First-principles data

r2SCAN+rVV10 predicts that orthorhombic TiS5 (Cmcm) has an energy above the convex hull of 103 meV atom⁻¹, a cohesive energy of 4.05 eV per atom, an electronic DOS g(EF) of 0.005 per eV per atom, a band-structure Sommerfeld coefficient γ_band of 0.066 mJ/(mol K²) and a mass per unit volume of 2.84 g/cc.

r²SCAN gives tetragonal Ca2Pt3ZnAl4 (P-4m2) an energy above the convex hull of 34 meV atom⁻¹, a cohesive energy of 4.62 eV per atom, an electronic DOS g(EF) of 0.48 per eV per atom, a band-structure Sommerfeld coefficient γ_band of 11.4 mJ/(mol K²), a mass per unit volume of 7.43 g/cc and a formation energy per atom including spin-orbit coupling of -0.903 eV per atom.

r2SCAN+DMFT at 600 K with a fixed double counting gives tetragonal Ti4Co4Si7 (I4/mmm) a relative DMFT spectral weight of the magnetic ions at the poorer gap edge (taken as 0 for no gap or a gap set by a wide band) of 0.00 % and an electronic heat capacity coefficient by DMFT of 16.8 mJ/(mol K²).

r²SCAN gives orthorhombic La6Ga2Sn (Immm) an energy above the convex hull of 55 meV atom⁻¹, a cohesive energy of 4.15 eV per atom, an electronic DOS g(EF) of 0.80 per eV per atom, a band-structure Sommerfeld coefficient γ_band of 17.01 mJ/(mol K²), a mass per unit volume of 6.18 g/cc and a formation energy per atom including spin-orbit coupling of -0.538 eV per atom.

r²SCAN predicts that orthorhombic RhSn2 (Cmce) has an energy above the convex hull of 0.0 meV atom⁻¹, a cohesive energy of 4.39 eV per atom, an electronic DOS g(EF) of 0.29 per eV per atom, a band-structure Sommerfeld coefficient γ_band of 2.07 mJ/(mol K²), a mass per unit volume of 9.19 g/cc and a formation energy per atom including spin-orbit coupling of -0.398 eV per atom. In experiments on RhSn2 (CoGe2 type), the density is 9.39 g/cm³ (low-temperature form).

PBEsol+DMFT predicts that Zr2Rh2Au (P4/mbm) has a Sommerfeld parameter γ of 8.710 mJ/(mol K²).

r²SCAN gives tetragonal VCr8 (I4/mmm) an energy above the convex hull of 6 meV atom⁻¹, a cohesive energy of 3.61 eV per atom, an electronic DOS g(EF) of 0.33 per eV per atom, a band-structure Sommerfeld coefficient γ_band of 7.02 mJ/(mol K²) and a mass per unit volume of 6.65 g/cc.

r²SCAN gives monoclinic Zr5Ta (Cm) an energy above the convex hull of 109 meV atom⁻¹, a cohesive energy of 5.96 eV per atom, an electronic DOS g(EF) of 0.97 per eV per atom, a band-structure Sommerfeld coefficient γ_band of 13.68 mJ/(mol K²), a mass per unit volume of 7.90 g/cc and a formation energy per atom including spin-orbit coupling of 0.106 eV per atom.